When TaTe4I (P-1) is calculated with r²SCAN+D4, the net moment is 0.00 μB/formula unit.
We ran r2SCAN on Zr4Ru2N (No. 227) and found that its total magnetic moment per formula unit is 0.00 μB.